Calculated properties

platinum monosilicide (PtSi) [P4/nmm] | PET-OMAD-S (machine-learned potential) | elastic constant C44: 88.61 GPa | Poisson's ratio (Hill average): 0.339 | longitudinal speed of sound in a polycrystal: 4.736 km/s | transverse speed of sound in a polycrystal: 2.335 km/s | elastic Debye temperature: 320.8 K
Hf3TiCN3 [P3m1] | PET-OMat-S (machine-learned potential) | elastic constant C44: 97.61 GPa | Poisson's ratio (Hill average): 0.257 | longitudinal speed of sound in a polycrystal: 6.009 km/s | transverse speed of sound in a polycrystal: 3.436 km/s | elastic Debye temperature: 504.4 K
TlSb2O4Br [P4/mmm] | MACE-MPA-0 (machine-learned potential) | elastic constant C44: 10.12 GPa | Poisson's ratio (Hill average): 0.304 | longitudinal speed of sound in a polycrystal: 3.515 km/s | transverse speed of sound in a polycrystal: 1.864 km/s | elastic Debye temperature: 242.6 K
Sc3Pd2Zn3Ga [P-6] | MACE-MPA-0 (machine-learned potential) | elastic constant C44: 53.40 GPa | Poisson's ratio (Hill average): 0.315 | longitudinal speed of sound in a polycrystal: 4.511 km/s | transverse speed of sound in a polycrystal: 2.344 km/s | elastic Debye temperature: 300.7 K
BaSrMoWO8 [I-4m2] | DFT (PBEsol) | elastic constant C44: 18.08 GPa | highest zone-centre vibration of the computed cell: 932.8 cm⁻¹ | energy of mixing from BaSrMo2O8 and BaSrW2O8 in the I-4m2 structure: -1.065 meV/atom | Poisson's ratio (Hill average): 0.359 | longitudinal speed of sound in a polycrystal: 4.218 km/s | transverse speed of sound in a polycrystal: 1.977 km/s
CoNi3 [P4/nmm] | PET-OMat-S (machine-learned potential) | elastic constant C44: 131.5 GPa | Poisson's ratio (Hill average): 0.290 | longitudinal speed of sound in a polycrystal: 5.940 km/s | transverse speed of sound in a polycrystal: 3.232 km/s | elastic Debye temperature: 486.0 K
TaCrIr₆ [P4/mmm] | MACE-MPA-0 (machine-learned potential) | elastic constant C44: 256.2 GPa | Poisson's ratio (Hill average): 0.242 | longitudinal speed of sound in a polycrystal: 5.750 km/s | transverse speed of sound in a polycrystal: 3.355 km/s | elastic Debye temperature: 452.6 K
BeGa₂Te₄ [I4̄] | PET-OMat-S+D3(BJ) (machine-learned potential) | elastic constant C44: 34.11 GPa | highest zone-centre vibration of the computed cell: 472.0 cm⁻¹ | Poisson's ratio (Hill average): 0.225 | longitudinal speed of sound in a polycrystal: 3.635 km/s | transverse speed of sound in a polycrystal: 2.165 km/s | elastic Debye temperature: 235.4 K
Ag₂In₂SeSTe₂ [R3m], (1+1) SL | MACE-MPA-0 (machine-learned potential) | elastic constant C44: 9.43 GPa | Poisson's ratio (Hill average): 0.405 | longitudinal speed of sound in a polycrystal: 3.126 km/s | transverse speed of sound in a polycrystal: 1.250 km/s | elastic Debye temperature: 133.7 K
LiHfRhGe [F4̄3m] | HSE06 hybrid DFT | elastic constant C44: 111.6 GPa | Poisson's ratio (Hill average): 0.287 | longitudinal speed of sound in a polycrystal: 5.047 km/s | transverse speed of sound in a polycrystal: 2.758 km/s | elastic Debye temperature: 374.3 K
Zr₂CrAu [Fm3̄m] | DFT (PBEsol) | elastic constant C44: 43.72 GPa | Poisson's ratio (Hill average): 0.390 | longitudinal speed of sound in a polycrystal: 4.499 km/s | transverse speed of sound in a polycrystal: 1.913 km/s | elastic Debye temperature: 246.6 K
Sc5PtAg4 [P4/mmm] | DFT (PBEsol) | elastic constant C44: 49.89 GPa | Poisson's ratio (Hill average): 0.328 | longitudinal speed of sound in a polycrystal: 4.527 km/s | transverse speed of sound in a polycrystal: 2.292 km/s | elastic Debye temperature: 287.0 K